DFT results

When cubic Ru3 Ti1 (Pm-3m, No. 221) is calculated with DFT (PBEsol), the conventional cell volume is 55.05 Å³ and the number of atoms in the cell is 4.

When orthorhombic Al1 Ga1 Sb5 Sc3 (Imm2, No. 44) is calculated with PET-MAD-S 1.6 (machine-learned potential), the unit cell volume (Z = 2) is 662.2 Å³ and the volume per atom is 33.11 Å³.

We ran DFT (r2SCAN) on hexagonal Au2 Pb1 U1 (P63/mmc, No. 194) and found that its unit cell volume is 191.4 Å³ and its number of atoms in the cell is 8.

When tetragonal Cd2 Ge1 N4 Si1 (I-4, No. 82) is calculated with DFT-LDA, the volume of the conventional unit cell is 192.5 Å³ and the number of formula units Z is 2.

We ran r2SCAN+rVV10 on cubic Al1 Li1 Pt1 Ti1 (F-43m, No. 216) and found that its cell volume is 226.4 Å³ and its number of atoms in the cell is 16.

When RuAs (Pnma) is calculated with DFT (r2SCAN), the conventional cell volume (8 atoms) is 121.8 Å³.

When Co2FeSi (Fm-3m) is calculated with BLYP, the volume of the conventional unit cell is 185.9 Å³ and the number of atoms in the cell is 16.

We ran BKS (force field) on low quartz (SiO2) and found that its unit cell volume is 114.5 Å³ and its number of formula units Z is 3.

We ran DFT (r2SCAN) on rhombohedral Ba3 Ca2 (R3c, No. 161) and found that its unit-cell volume (hexagonal axes) is 1743 Å³ and its number of formula units Z is 6.

When rhombohedral Ca1 Nb1 O3 (R-3c, No. 167) is calculated with DFT (PBEsol), the unit cell volume (hexagonal axes) is 366.2 Å³ and the number of atoms in the cell is 30.

We ran revPBE+D3 on cubic Cu3N and found that its conventional cell volume (Z = 1) is 53.52 Å³.

We ran r2SCANh on hexagonal Hg1 Sn1 Sr1 (P63mc, No. 186) and found that its volume of the conventional unit cell is 173.6 Å³ and its number of formula units Z is 2.

We ran DFT-LDA on Sb2Se2BrCl (Cm) and found that its unit cell volume is 656.1 Å³ and its number of formula units Z is 4.

We ran r2SCAN+U on orthorhombic B2 Ni5 O10 V1 (Pmc21, No. 26) and found that its conventional cell volume (Z = 2) is 334.4 Å³.

We ran r2SCAN+D3 on cubic B6 La1 (Pm-3m, No. 221) and found that its unit cell volume is 70.84 Å³ and its number of formula units Z is 1.

We ran hybrid DFT (HSE06) on tetragonal Br2 Cl3 Cs2 Pd1 (I4/mmm, No. 139) and found that its conventional cell volume (Z = 4) is 1171 Å³.

We ran r2SCAN+rVV10 on rhombohedral Br3 Pb1 Rb1 (R-3, No. 148) and found that its conventional cell volume (hexagonal axes, 30 atoms) is 1202 Å³.

When tetragonal Nb1 O5 Ta1 (I4mm, No. 107) is calculated with DFT (PBE), the cell volume V (14 atoms) is 268.7 Å³.

When monoclinic Be1 Ca1 O6 Si2 (C2/c, No. 15) is calculated with DFT (r2SCAN), the volume of the unit cell is 462.4 Å³ and the number of atoms in the cell is 40.

We ran r2SCAN+rVV10 on LaNI (C2/m) and found that its conventional cell volume (Z = 4) is 331.7 Å³.

We ran DFT (PBEsol) on orthorhombic Al2 Co1 Cu1 (Pmn21, No. 31) and found that its volume of the unit cell is 97.81 Å³ and its number of atoms in the cell is 8.

When rhombohedral Cu1 Li2 Rb3 Sb2 (R-3m, No. 166) is calculated with r2SCAN+rVV10, the volume of the unit cell (hexagonal axes, Z = 3) is 720.5 Å³.

When monoclinic Ag1 As2 Bi2 Hg1 (Pm, No. 6) is calculated with PET-OMat-S (machine-learned potential), the cell volume V is 162.0 Å³ and the number of formula units Z is 1.

We ran DFT (PBEsol) on MnSn (P213) and found that its cell volume V is 131.4 Å³, its number of atoms in the cell is 8 and its volume per atom is 16.42 Å³.